Calculated properties

- monoclinic sodium thulium indium selenide (Na3Tm2InSe6) (C2/m, no. 12), H_i defect: HSE06 (remark: 4f levels left out) (+/−) level relative to the valence band maximum 1.73 eV, (+/−) level's depth below the conduction band minimum 0.48 eV
- triclinic C6H5IN2O2 (P-1, no. 2): r2SCAN+rVV10 convex hull distance ΔE_hull 424 meV atom⁻¹, atomization energy per atom 4.74 eV atom⁻¹, density 2.39 g/cm^3, SOC-corrected formation energy -0.070 eV atom⁻¹
- orthorhombic Cs7SbH2Br2 (Imm2, no. 44): r2SCAN + spin-orbit coupling r²SCAN bandgap including SOC 1.08 eV
- BaHg2Te3 (P-62m), (30-31) surface: r2SCAN+rVV10 surface energy σ 0.27 J/m²
- orthorhombic strontium technetium oxide (SrTcO3) (Pnma, no. 62): r²SCAN volume 12.4 A^3/atom
- monoclinic sodium silver fluoride (Na5AgF6) (C2/m, no. 12): HSE06 calculated minimum direct band gap 4.82 eV, calculated band gap including spin-orbit coupling 4.73 eV
- tetragonal lanthanum rhodium arsenide (LaRhAs) (I41md, no. 109): r²SCAN stiffness matrix element C11 148 GPa, stiffness matrix element C12 79.5 GPa, stiffness matrix element C13 99.4 GPa, stiffness matrix element C33 180 GPa, stiffness matrix element C44 28.8 GPa, stiffness matrix element C66 36.5 GPa
- monoclinic palladium selenide (Pd5Se4) (P2, no. 3): r²SCAN volume 20.4 A^3/atom
- monoclinic Al2Ga2S5Se (C2, no. 5), +1.5% biaxial strain in the (001) plane: HSE06 unit cell dimension a 10.85 Å, cell parameter along the b axis 6.205 Å, length of lattice vector c 6.658 Å, density 3.886 g/cm^3, avg. NN distance rNN 2.407 Å, smallest first-neighbour distance of selenium 2.536 Å
- monoclinic Ba3Ho2Cu2PtO10 (C2/m, no. 12): r2SCAN and HSE06 strongest IR peak position 569 cm⁻¹, band strength A of the most intense IR absorption 1891 km/mol, total IR intensity 10957 km/mol, max. polar LO freq. 667 cm⁻¹
- Mg0.38Al0.31Si0.31O1.465 glass: r2SCAN+rVV10 (remark: a learned potential made the glass; this method failed its lab check; its conductivities tend to be low) Allen–Feldman thermal conductivity κAF at T = 100 K 0.523 W m-1 K-1, Allen–Feldman thermal conductivity κAF at T = 150 K 0.779 W m-1 K-1, Allen–Feldman thermal conductivity κAF at T = 200 K 0.961 W m-1 K-1, Allen–Feldman thermal conductivity κAF at T = 250 K 1.09 W m-1 K-1, Allen–Feldman thermal conductivity κAF at T = 400 K 1.30 W m-1 K-1, Allen–Feldman thermal conductivity κAF at T = 500 K 1.37 W m-1 K-1
- tetragonal PbZrO3 (lead(II) zirconate) (I4/mcm, no. 140): r²SCAN convex hull distance ΔE_hull 56 meV atom⁻¹, atomization energy per atom 6.09 eV atom⁻¹, density 8.14 g/cm^3, SOC-corrected formation energy -2.622 eV atom⁻¹; vs experimental value: PbZrO3 (Pbam): density 8.3 g/cm³
- rhombohedral Zn2ScSbO6 (R3, no. 146), positive charge carriers (holes): HSE06 + spin-orbit coupling S (300 K, doping 1e+18 cm⁻³) 760 uV/K, S (300 K, doping 1e+19 cm⁻³) 561 uV/K, S (300 K, doping 1e+20 cm⁻³) 364 uV/K, S (300 K, doping 1e+21 cm⁻³) 171 uV/K
- Ba2YbTaO6 (I4/m): r²SCAN convex hull distance ΔE_hull 0.0 meV atom⁻¹, atomization energy per atom 6.49 eV atom⁻¹, density 8.13 g/cm^3, SOC-corrected formation energy -3.394 eV atom⁻¹
- tetragonal lanthanum copper antimonide (La2CuSb4) (P-4m2, no. 115): r2SCAN+rVV10 interband contribution to ε2 at 3 eV 12, interband contribution to ε2 at 5 eV 8.4
- RbInSe (Cmcm), +1% uniaxial strain along [010]: MACE-MPA-0 (machine-learned potential) softest optical mode frequency at q = 0 (negative if unstable) 37.98 cm⁻¹